Computed values

Task: estimate the PW91 result for Na4Au2CTe (space group Amm2).
Answer: unit-cell volume (16 atoms) 393.8 Å³

Task: estimate the LDA result for orthorhombic Si2O3 (space group Cmcm).
Answer: unit-cell volume (Z = 4) 200.6 Å³

Q: What does HSE06 give for hexagonal NH4F (space group P63mc)?
A: The unit-cell volume is 121.8 Å³ and the number of formula units Z is 2.

Task: estimate the PBEsol result for tetragonal CaSrS4 (space group P4/nbm).
Answer: unit-cell volume 259.7 Å³ and number of formula units Z 2

Q: What does r2SCAN+D3(BJ) give for Cu2SeCl2 (space group Pmmm)?
A: The unit-cell volume is 114.9 Å³ and the number of formula units Z is 1.

Task: estimate the r2SCAN+rVV10 result for tetragonal NbPbSr2O6 (space group P4/mmm).
Answer: unit-cell volume (10 atoms) 146.0 Å³

Q: What does PBEsol give for tetragonal PbTi2O2 (space group I4/mmm)?
A: The unit-cell volume (Z = 2) is 143.4 Å³.

Task: estimate the r2SCAN result for orthorhombic Zn3BeTeS3 (space group Ima2).
Answer: unit-cell volume (Z = 4) 649.0 Å³ and volume per atom 20.28 Å³

Q: What does TM give for orthorhombic CrZrV2N4 (space group Pmmm)?
A: The unit-cell volume (Z = 1) is 77.92 Å³.

Q: What does HSE12+SOC give for MgYCuAs2 (space group Cm)?
A: The unit-cell volume (10 atoms) is 206.9 Å³.

Task: estimate the optB86b-vdW result for tetragonal InLi2BS4 (space group I-4).
Answer: unit-cell volume (Z = 2) 299.6 Å³

Task: estimate the r2SCAN result for orthorhombic IrYGe (space group Pnma).
Answer: unit-cell volume (12 atoms) 224.0 Å³

Q: What does LDA give for orthorhombic Ga3AlN4 (space group Pmm2)?
A: The unit-cell volume (8 atoms) is 102.0 Å³ and the volume per atom is 12.75 Å³.

Q: What does LDA give for orthorhombic Hg2Cd3Se5 (space group Imm2)?
A: The unit-cell volume is 556.2 Å³ and the number of formula units Z is 2.

Q: What does r2SCAN give for Sc3MnPt4 (space group P4/mmm)?
A: The unit-cell volume is 136.3 Å³ and the number of atoms in the cell is 8.

Q: What does optPBE-vdW give for Au4AgSn3 (space group Pmm2)?
A: The unit-cell volume (8 atoms) is 187.8 Å³.